Calculated properties

* Nb4MgNa2O8 (space group P2/m, no. 10): the Bethe-Salpeter equation (on r2SCAN's bands, from G0W0's gap), with any spin-orbit correction optical gap (first bright exciton, SOC-corrected) 2.24 eV